Simulation summary

Calculations on Cd3SnSe4 (space group I-42m, #121) with PBEsol yield a cell volume of 483.9 Å³, a number of formula units Z of 2 and a volume per atom of 30.24 Å³.